AuInGa2O6 in Cmmm; r2SCAN meta-GGA; volume of the conventional unit cell 223.8 Å³; number of atoms in the cell 20
GePbSe2 in P4/mmm; DFT-LDA; volume of the conventional unit cell (4 atoms) 97.31 Å³
Al2Ca4GaO10Sc in P2_1/c; DFT (PBEsol); volume of the conventional unit cell 437.8 Å³; number of atoms in the cell 36
Ti2O in Pnnm; r2SCAN meta-GGA; volume of the conventional unit cell (Z = 6) 217.3 Å³; volume per atom 12.07 Å³
FeH2MnO4 in Pmc2_1; DFT (PBEsol); volume of the conventional unit cell 128.0 Å³; number of formula units Z 2; volume per atom 8.003 Å³
cubic SrHfO3 in Pm-3m; optB88-vdW; volume of the conventional unit cell 69.49 Å³; number of formula units Z 1
B3LaO6 in Pca2_1; HSE06 hybrid DFT; volume of the conventional unit cell (Z = 4) 356.4 Å³; volume per atom 8.910 Å³
Ge5SiSn2 in R3m; PW91; volume of the conventional unit cell (hexagonal axes) 647.6 Å³; number of formula units Z 3
Al5Ru2Ti in Pmmm; DFT (PBEsol); volume of the conventional unit cell 113.7 Å³; number of atoms in the cell 8
CdHgSeTe in R3m; Stillinger-Weber (force field); volume of the conventional unit cell (hexagonal axes) 370.7 Å³; number of atoms in the cell 12; volume per atom 30.89 Å³
BBaCuLaO5 in P4bm; r2SCAN meta-GGA; volume of the conventional unit cell (18 atoms) 233.5 Å³
Ga4MgO8Zn in F-43m; GFN1-xTB (tight binding); volume of the conventional unit cell (56 atoms) 634.5 Å³; volume per atom 11.33 Å³
Ag2GeSe4Zn in C2; HSE06 hybrid DFT; volume of the conventional unit cell (Z = 2) 401.7 Å³
IrRu4Sc6 in Imm2; DFT (PBEsol); volume of the conventional unit cell (Z = 2) 379.3 Å³
Ag6Al2Ge2O9 in P1; r2SCAN meta-GGA; volume of the conventional unit cell (19 atoms) 278.7 Å³
AsCZr2 in P6_3/mmc; r2SCAN meta-GGA; volume of the conventional unit cell 132.1 Å³; number of formula units Z 2
O4PtSn in P2/m; r2SCAN meta-GGA; volume of the conventional unit cell 68.94 Å³; number of atoms in the cell 6
MoPd3Se6Te2 in P1; r2SCAN meta-GGA; volume of the conventional unit cell 267.8 Å³; number of formula units Z 1
Sr2MnO3 in Pca21; r2SCANh; volume of the conventional unit cell (24 atoms) 377.5 Å³; volume per atom 15.73 Å³
Os3V3W2 in Pm; r2SCAN meta-GGA; volume of the conventional unit cell 229.1 Å³; number of atoms in the cell 16; volume per atom 14.32 Å³
WMoTe4 in Pmn21; PBE+D3(BJ); volume of the conventional unit cell (12 atoms) 294.1 Å³
Co2HMnO6 in Cm; r2SCAN meta-GGA; volume of the conventional unit cell 166.8 Å³; number of atoms in the cell 20; volume per atom 8.340 Å³
Ag2BaS4Si in I222; optB88-vdW; volume of the conventional unit cell 377.3 Å³; number of formula units Z 2
GeIr3Si2Ti3 in P-6; PET-OMAD-S (machine-learned potential); volume of the conventional unit cell (Z = 1) 130.0 Å³